[the RPA on formation and cohesion (on r2SCAN's orbitals)] MgBeSe₂ [I4̄2d]: E_coh (RPA) = 3.56 eV/atom, RPA formation energy = -1.24 eV/atom
[r2SCAN+rVV10 with HSE06 band edges] Cu2HgSnTe2Se2 [C2], Dy on Hg's site, in the growth that favours it most: formation energy E_f of the defect with charge +1 for a Fermi level at the top of the valence band = 1.42 eV, formation energy E_f of the defect with charge 0 for a Fermi level at the top of the valence band = 1.78 eV, formation energy E_f of the defect with charge -1 for a Fermi level at the top of the valence band = 2.86 eV
[r²SCAN] Y₂FeNi₉ [Cmmm]: yttrium 4d density of states at the Fermi energy per eV per yttrium atom = 0.31, iron 3d density of states at the Fermi energy per eV per iron atom = 0.56, nickel 3d density of states at the Fermi energy per eV per nickel atom = 0.63
[HSE06] Mg₂GaSn [I4/mmm]: minimum optical phonon frequency ω_min at the Γ point (imaginary modes negative) = 89.61 cm^-1
[r2SCAN+rVV10 with HSE06 band edges] ottemannite Sn₂S₃, F replacing S (F_S), site 4c at 0.28 0.25 0.71, in the growth that favours it most: defect formation enthalpy with the Fermi energy at midgap = 0.64 eV
[r²SCAN] SrNb₈O₁₄ [Pbam]: lattice contribution to the thermal conductivity along a at room temperature (Boltzmann transport, r2SCAN functional) = 2.90 W m-1 K-1, BTE-calculated b-direction phonon thermal conductivity κph at room temperature in r2SCAN = 2.87 W m-1 K-1, lattice thermal conductivity κL in the c direction at room temperature from the phonon BTE with the r2SCAN functional = 5.05 W m-1 K-1, phonon MFP at 50% of cumulative κL at room temperature from the Boltzmann transport equation with r2SCAN = 19.0 nm, lattice contribution to the thermal conductivity at room temperature (directional average, single isotope per element, r2SCAN + BTE) = 3.65 W m-1 K-1, four-phonon contribution to the total scattering rate of heat-carrying phonons at room temperature (BTE, r2SCAN) = 11.1 %
[r2SCAN with spin–orbit coupling] MgHgS₂ [R3m], negative charge carriers (e⁻): S (600 K, doping 1e+18 cm⁻³) = -346 μV/K, S (600 K, doping 1e+19 cm⁻³) = -165 μV/K, S (600 K, doping 1e+20 cm⁻³) = -53 μV/K
[PBEsol+DMFT] CrFI₂ [Immm]: highest long-lived on-site d-electron moment in the paramagnetic (PM) phase = 3.170 Bohr magnetons, highest instantaneous on-site magnetic moment of the d electrons = 3.322 Bohr magnetons
[r2SCAN with spin–orbit coupling] Cs₂Ni₃S₄ [P6₃/mmc], mobile holes (h⁺) (remark: The undoped crystal's own electrons and holes change the coefficient by 10 μV/K or more up to 10¹⁹ per cm³ at 900 K, and the second set's often at heavier doping and lower temperature too. Those values, of which some even have their sign reversed, hang on the gap, and on giving electrons and holes the same relaxation time. r2SCAN usually makes a gap too narrow): S (600 K, doping 1e+18 cm⁻³) = 748 μV/K, S (600 K, doping 1e+19 cm⁻³) = 553 μV/K, S (600 K, doping 1e+20 cm⁻³) = 355 μV/K, S (600 K, doping 1e+21 cm⁻³) = 158 μV/K
[HSE06 with spin–orbit coupling] SrLaCuTe₂S [Cmcm], negative charge carriers (e⁻): largest ratio of power factor to scattering time at room temperature = 3.2 ×10¹⁰ W/(m K² s), largest ratio of power factor to scattering time at 600 K = 8.8 ×10¹⁰ W/(m K² s), largest ratio of power factor to scattering time at 900 K = 16 ×10¹⁰ W/(m K² s)
[r2SCAN+U+rVV10 shifted to the HSE06 gap] RbHgV2Br8 [C2/m]: n∞ = 2.15, clamped-ion dielectric permittivity ε(∞) = 4.64, real part of the complex refractive index at 589 nm = 1.88, static electronic birefringence = 0.090, birefringence at 589 nm = 0.210, direct absorption onset at α = 1 μm⁻¹ = 0.99 eV
[r²SCAN] RaBe₂P₂ [I4/mmm]: mean Bader charge on radium atoms = 1.40 e, mean Bader charge on beryllium atoms = 1.61 e, mean Bader charge on phosphorus atoms = -2.31 e